Computed values

compound; symmetry; system; method; remark; energy of substitution [eV]
galena (PbS); Fm-3m; Mg substituting for Pb, 1 in 16; r2SCAN meta-GGA; -; -1.38
tetragonal Co9V2Ti; P4/mmm, #123; substitutional niobium impurity at the vanadium site (Nb_V), 1 out of 8; mBEEF; doubtful: it includes the strain energy of another functional's geometry; 0.19
RbTlS; P3m1; Te substituting for S, 1 in 9; DFT-LDA; doubtful: it includes the strain energy of another functional's geometry; 0.37
smirnite (Bi2TeO5); -; substitutional zirconium impurity at the bismuth site (ZrBi) (3-fold site), 1 out of 8; r2SCAN+D3(BJ)-ATM; -; -4.90
tetragonal PtMn2Ge; P4/mmm, #123; substitutional indium impurity at the germanium site (InGe), 1 out of 8; r2SCAN+rVV10; doubtful: it includes the strain energy of another functional's geometry; 0.02
HfNAt; -; substitutional phosphorus impurity at the nitrogen site (PN) in a sheet, 1 out of 8; r2SCAN meta-GGA; doubtful; 3.22
monoclinic ordered AgInS0.5Se1.5; C2, #5; substitutional oxygen impurity at the sulfur site (OS), 1 out of 4; HSE06 hybrid DFT; doubtful: it includes the strain energy of another functional's geometry; -0.34
Ti3ZnN; Cmcm; P substituting for N, 1 in 6; r2SCAN meta-GGA; -; 2.69
orthorhombic Ga7CuBa2; C222, #21; substitutional aluminum impurity at the gallium site (AlGa) (site 1 of 5), 1 out of 21; r2SCAN+SOC; doubtful: it includes the strain energy of another functional's geometry; 0.14
orthorhombic Pd4ScLa2Sb3; C222, #21; substitutional strontium impurity at the lanthanum site (SrLa), 1 out of 6; GGA-PBEsol; -; 0.53
HfNbN2; P-6m2; B substituting for N (next to 3 Hf and 3 Nb), 1 in 24; HSE06 hybrid DFT; -; 1.90
tetragonal Pd3La2Ca; P4/mmm, #123; substitutional strontium impurity at the lanthanum site (SrLa), 1 out of 8; r2SCAN+D3(BJ)-ATM; -; 0.27